Calculated properties

Calculations on a missing Ga atom in Ga3AlP4 in P-43m (in the growth that favours it most) with r2SCAN with HSE06 band edges yield an energy of formation for net charge +3 with the electron chemical potential at the VBM of 1.70 eV, an energy of formation for net charge +2 with the electron chemical potential at the VBM of 2.37 eV, an energy of formation for net charge +1 with the electron chemical potential at the VBM of 2.75 eV, an energy of formation for net charge 0 with the electron chemical potential at the VBM of 3.98 eV, an energy of formation for net charge -1 with the electron chemical potential at the VBM of 4.43 eV and an energy of formation for net charge -2 with the electron chemical potential at the VBM of 5.52 eV.
With r2SCAN with HSE06 band edges, we obtain for Co on Zn's site in BaZnAsF in P4/nmm (in the growth that favours it most) an energy of formation for net charge -1 with the electron chemical potential at the VBM of 1.26 eV.
With r2SCAN with HSE06 band edges, we obtain for S vacancy in Cu2HgSnSeS3 in Cm (site 2a at 0.89 0 0.77, in the growth that favours it most) an energy of formation for net charge 0 with the electron chemical potential at the VBM of 0.60 eV and an energy of formation for net charge -1 with the electron chemical potential at the VBM of 1.80 eV.
With r2SCAN with HSE06 band edges, we obtain for F substituting for S in roquesite (copper indium disulfide) (in the growth that favours it most) (remark: further charges may be stable) an energy of formation for net charge +1 with the electron chemical potential at the VBM of 0.27 eV, an energy of formation for net charge -1 with the electron chemical potential at the VBM of 2.47 eV and an energy of formation for net charge -2 with the electron chemical potential at the VBM of 4.48 eV.
With r2SCAN with HSE06 band edges, we obtain for F vacancy in MgGaF5 in C2221 (site 8c at 0.2 0.1 1.0, in the growth that favours it most) (remark: further charges may be stable) an energy of formation for net charge +1 with the electron chemical potential at the VBM of -4.19 eV, an energy of formation for net charge 0 with the electron chemical potential at the VBM of 2.01 eV and an energy of formation for net charge -1 with the electron chemical potential at the VBM of 8.43 eV.
With r2SCAN with HSE06 band edges, we obtain for N on O's site in ZnSeO3 in Pnma (site 8d at 0.19 0.08 0.37, in the growth that favours it most) an energy of formation for net charge +3 with the electron chemical potential at the VBM of 1.27 eV, an energy of formation for net charge +2 with the electron chemical potential at the VBM of 2.14 eV, an energy of formation for net charge 0 with the electron chemical potential at the VBM of 3.91 eV and an energy of formation for net charge -1 with the electron chemical potential at the VBM of 5.63 eV.
Calculations on Zr vacancy in NaCuZrS3 in Cmcm (in the growth that favours it most) with r2SCAN with HSE06 band edges yield an energy of formation for net charge 0 with the electron chemical potential at the VBM of 2.46 eV, an energy of formation for net charge -1 with the electron chemical potential at the VBM of 3.01 eV, an energy of formation for net charge -3 with the electron chemical potential at the VBM of 3.75 eV and an energy of formation for net charge -4 with the electron chemical potential at the VBM of 4.50 eV.
With r2SCAN with HSE06 band edges, we obtain for Mg on Cu's site in LaCuOSe in P4/nmm (in the growth that favours it most) (remark: further charges may be stable) an energy of formation for net charge +1 with the electron chemical potential at the VBM of 0.46 eV and an energy of formation for net charge -1 with the electron chemical potential at the VBM of 4.92 eV.
Calculations on N substituting for Te in Zn3BeTe4 in P-43m (in the growth that favours it most) with r2SCAN+rVV10 with HSE06 band edges yield an energy of formation for net charge 0 with the electron chemical potential at the VBM of 3.90 eV and an energy of formation for net charge -1 with the electron chemical potential at the VBM of 4.00 eV.
Calculations on antisite Sb on the Al sublattice in Ga7AlSb8 in F-43m (in the growth that favours it most) with r2SCAN+rVV10 with HSE06 band edges (remark: further charges may be stable) yield an energy of formation for net charge +2 with the electron chemical potential at the VBM of 0.73 eV, an energy of formation for net charge +1 with the electron chemical potential at the VBM of 1.07 eV and an energy of formation for net charge 0 with the electron chemical potential at the VBM of 1.81 eV.
Calculations on a missing Se atom in Ag2MgSnSe4 in I-4 (in the growth that favours it most) with r2SCAN+rVV10 with HSE06 band edges (remark: further charges may be stable) yield an energy of formation for net charge +2 with the electron chemical potential at the VBM of 1.37 eV, an energy of formation for net charge +1 with the electron chemical potential at the VBM of 1.61 eV and an energy of formation for net charge 0 with the electron chemical potential at the VBM of 1.87 eV.
Calculations on a native Ca interstitial in calcium indium oxide (CaIn2O4) in Fd-3m (in the growth that favours it most) with r2SCAN with HSE06 band edges (remark: further charges may be stable) yield an energy of formation for net charge +2 with the electron chemical potential at the VBM of -3.50 eV, an energy of formation for net charge +1 with the electron chemical potential at the VBM of -0.14 eV and an energy of formation for net charge 0 with the electron chemical potential at the VBM of 3.37 eV.
Calculations on Cl substituting for O in MgCdO2 in R-3m (in the growth that favours it most) with r2SCAN with HSE06 band edges (remark: further charges may be stable) yield an energy of formation for net charge 0 with the electron chemical potential at the VBM of 2.78 eV.
Calculations on a native vanadium interstitial in brannerite-type zinc metavanadate in C2/m (in the growth that favours it most) with r2SCAN with HSE06 band edges (remark: further charges may be stable) yield an energy of formation for net charge +5 with the electron chemical potential at the VBM of -8.58 eV, an energy of formation for net charge +4 with the electron chemical potential at the VBM of -6.85 eV, an energy of formation for net charge +3 with the electron chemical potential at the VBM of -4.70 eV and an energy of formation for net charge +2 with the electron chemical potential at the VBM of -2.74 eV.
With r2SCAN with HSE06 band edges, we obtain for N substituting for O in Na2Sb4O7 in C2/c (site 8f at 0.21 0.32 0.04, in the growth that favours it most) (remark: further charges may be stable) an energy of formation for net charge +2 with the electron chemical potential at the VBM of 1.49 eV, an energy of formation for net charge +1 with the electron chemical potential at the VBM of 2.16 eV, an energy of formation for net charge 0 with the electron chemical potential at the VBM of 2.88 eV and an energy of formation for net charge -1 with the electron chemical potential at the VBM of 4.30 eV.
Calculations on an interstitial H atom in SrB2S4 in P2_1/c (in the growth that favours it most) with r2SCAN with HSE06 band edges yield an energy of formation for net charge +1 with the electron chemical potential at the VBM of -0.21 eV and an energy of formation for net charge -1 with the electron chemical potential at the VBM of 2.69 eV.
With r2SCAN with HSE06 band edges, we obtain for O on N's site in Ba4TiN4 in P-1 (site 2i at 0.46 0.18 0.13, in equilibrium with the phases into which the crystal would decompose) (remark: further charges may be stable) an energy of formation for net charge 0 with the electron chemical potential at the VBM of 0.74 eV.
With r2SCAN with HSE06 band edges, we obtain for F on Se's site in Ag2Al2Se3S in C2 (site 2a at 0 0.71 0, in the growth that favours it most) an energy of formation for net charge +1 with the electron chemical potential at the VBM of 0.40 eV, an energy of formation for net charge 0 with the electron chemical potential at the VBM of 2.70 eV and an energy of formation for net charge -1 with the electron chemical potential at the VBM of 4.07 eV.
With r2SCAN with HSE06 band edges, we obtain for N substituting for O in barium metatitanate (BaTiO3) in C222_1 (site 8c at 0.25 0.08 0.08, in the growth that favours it most) (remark: further charges may be stable) an energy of formation for net charge +1 with the electron chemical potential at the VBM of 0.77 eV, an energy of formation for net charge 0 with the electron chemical potential at the VBM of 2.14 eV and an energy of formation for net charge -1 with the electron chemical potential at the VBM of 3.55 eV.
Calculations on Tb substituting for Ti in bronze-phase titanium(IV) oxide (site 4i at 0.1 0 0.21, in the growth that favours it most) with r2SCAN with HSE06 band edges yield an energy of formation for net charge +2 with the electron chemical potential at the VBM of 1.32 eV and an energy of formation for net charge -1 with the electron chemical potential at the VBM of 4.17 eV.
With r2SCAN with HSE06 band edges, we obtain for antisite Zn on the Ga sublattice in CuZnGaSe3 in Cm (in the growth that favours it most) (remark: further charges may be stable) an energy of formation for net charge 0 with the electron chemical potential at the VBM of 0.20 eV and an energy of formation for net charge -1 with the electron chemical potential at the VBM of 0.51 eV.
With r2SCAN with HSE06 band edges, we obtain for a missing Si atom in SrTiSiO5 in C2/c (in the growth that favours it most) an energy of formation for net charge +4 with the electron chemical potential at the VBM of -1.40 eV, an energy of formation for net charge +3 with the electron chemical potential at the VBM of -0.39 eV, an energy of formation for net charge +2 with the electron chemical potential at the VBM of 1.20 eV, an energy of formation for net charge +1 with the electron chemical potential at the VBM of 2.99 eV, an energy of formation for net charge 0 with the electron chemical potential at the VBM of 5.25 eV and an energy of formation for net charge -1 with the electron chemical potential at the VBM of 7.36 eV.
With r2SCAN+rVV10 with HSE06 band edges, we obtain for N on Se's site in BiSe2 in C2/m (site 4i at 0.39 0 0.93, in the growth that favours it most) an energy of formation for net charge +3 with the electron chemical potential at the VBM of 3.93 eV, an energy of formation for net charge +2 with the electron chemical potential at the VBM of 3.71 eV, an energy of formation for net charge +1 with the electron chemical potential at the VBM of 3.59 eV, an energy of formation for net charge 0 with the electron chemical potential at the VBM of 3.73 eV and an energy of formation for net charge -1 with the electron chemical potential at the VBM of 4.13 eV.
Calculations on O substituting for Te in RhGeTe in Pbca (in the growth that favours it most) with r2SCAN with HSE06 band edges yield an energy of formation for net charge +2 with the electron chemical potential at the VBM of 3.74 eV, an energy of formation for net charge +1 with the electron chemical potential at the VBM of 3.55 eV, an energy of formation for net charge 0 with the electron chemical potential at the VBM of 2.81 eV, an energy of formation for net charge -1 with the electron chemical potential at the VBM of 3.60 eV and an energy of formation for net charge -2 with the electron chemical potential at the VBM of 4.63 eV.